First-principles data

La2ZnCoO6 [R-3] by r2SCAN+U => Neel temperature 4.2 K, mean field temperature 6.8 K, Curie Weiss temperature -18 K, magnon bandwidth 6.4 meV, fastest magnon speed 4.2 km/s, slowest magnon speed 1.3 km/s
SrLaCuO4 [I4mm] by DFT-r2SCAN => Neel temperature 424 K, mean field temperature 842 K, Curie Weiss temperature -657 K, magnon bandwidth 423 meV, fastest magnon speed 170 km/s
CrCuGeS₄ [Imma, No. 74] by DFT-r2SCAN => Neel temperature 96 K, mean field temperature 142 K, Curie Weiss temperature -57 K, magnon bandwidth 38 meV, fastest magnon speed 13 km/s, slowest magnon speed 4.1 km/s
Tl2CuBr4 [P4/mmm] by r2SCAN+U+rVV10 => Neel temperature 64 K, mean field temperature 103 K, Curie Weiss temperature -103 K, magnon bandwidth 53 meV, fastest magnon speed 41 km/s, slowest magnon speed 8.2 km/s
rutile NiF₂ [P4₂/mnm, No. 136] by r2SCAN+U => Neel temperature 55 K, mean field temperature 75 K, Curie Weiss temperature -84 K, magnon bandwidth 20 meV, fastest magnon speed 6.7 km/s, slowest magnon speed 4.2 km/s; vs measured: Néel temperature = 73 K (rutile), Curie-Weiss temperature = -116 K (tetragonal)
Co₄MgO₈ [C2, No. 5] by r2SCAN+U => Neel temperature 11 K, mean field temperature 15 K, Curie Weiss temperature -12 K, magnon bandwidth 9.1 meV, fastest magnon speed 3.4 km/s, slowest magnon speed 1.6 km/s
MnGa2I4Br4 [C2/m] by r2SCAN+U+rVV10 => Neel temperature 1.9 K, mean field temperature 2.6 K, Curie Weiss temperature -2.3 K, magnon bandwidth 0.28 meV, fastest magnon speed 0.20 km/s, slowest magnon speed 0.15 km/s
Pt₃Ni₂Sr [P6/mmm, No. 191] by DFT-r2SCAN => Neel temperature 94 K, magnon bandwidth 124 meV
rock-salt MnO [Fm-3m, No. 225] by DFT-r2SCAN => Neel temperature 138 K, mean field temperature 211 K, Curie Weiss temperature -582 K; vs measured: Néel temperature = 122 K (bulk), Curie-Weiss temperature = -610 K (fcc)